Simulation summary

compound & space group & functional & remark & result \\
\hline
trigonal RbIrSbO$_{6}$ & P312 & r2SCAN & - & unit-cell volume 152.4 Å³; number of atoms in the cell 9; volume per atom 16.93 Å³ \\
orthorhombic Co$_{5}$Au & Cmmm & EAM (force field) & - & unit cell volume (Z = 2) 145.6 Å³; volume per atom 12.14 Å³ \\
tetragonal Pb$_{6}$CdSe$_{7}$ & I4/mmm & mBEEF & - & unit cell volume 809.8 Å³; number of formula units Z 2 \\
trigonal KGaPH & P3m1 & HSE06 & - & volume of the unit cell (4 atoms) 80.77 Å³ \\
Sr2NiO3F & P4/nmm & HSE06 & - & unit cell volume 185.4 Å³; number of atoms in the cell 14 \\
tetragonal MnCu$_{2}$Ga & P4/mmm & r2SCAN & not the ground state & cell volume V 52.00 Å³; number of formula units Z 1 \\
antifluorite Rb$_{2}$Se & Fm$\bar{3}$m & r2SCAN & - & unit cell volume 521.4 Å³; number of atoms in the cell 12 \\
cubic TaMnRhAl & F$\bar{4}$3m & PET-OMat-S (machine-learned potential) & - & unit cell volume (16 atoms) 226.5 Å³ \\
rhombohedral PtCu$_{3}$Al$_{3}$ & R3m & PET-MAD-S 1.6 (machine-learned potential) & - & unit cell volume (hexagonal axes, 21 atoms) 290.7 Å³ \\
Fe2Ga5 & P4/mbm & r2SCAN & - & unit-cell volume 203.3 Å³; number of formula units Z 2; volume per atom 14.52 Å³ \\
tetragonal Hf$_{2}$CN & P4/mmm & PET-MAD-S 1.6 (machine-learned potential) & - & unit cell volume 48.22 Å³; number of formula units Z 1 \\
NbP & Fm-3m & PBEsol & - & conventional cell volume 126.5 Å³; number of formula units Z 4 \\
monoclinic TlSeO$_{3}$F & P2$_{1}$/m & r2SCAN & - & unit-cell volume (Z = 2) 194.5 Å³; volume per atom 16.21 Å³ \\
tetragonal Hf$_{2}$GeAs$_{3}$ & P$\bar{4}$m2 & r2SCAN & - & volume of the conventional unit cell 111.5 Å³; number of atoms in the cell 6 \\
hexagonal Pd$_{3}$In & P6$_{3}$/mmc & MACE-MPA-0 (machine-learned potential) & - & unit cell volume 132.7 Å³; number of atoms in the cell 8; volume per atom 16.59 Å³ \\
KAlSiO4 & I-4 & vdW-DF-cx & - & cell volume V (14 atoms) 216.8 Å³ \\